First-principles data

Within DFT (r2SCAN), monoclinic Rh7Ir3 (space group C2/m) is found to have a cell volume V of 277.0 Å³ and a number of atoms in the cell of 20.

tetragonal Li2CuTaS4 (space group P-42m) was studied in DFT (r2SCAN), where its cell volume V equals 201.9 Å³, its number of formula units Z equals 1 and its volume per atom equals 25.24 Å³.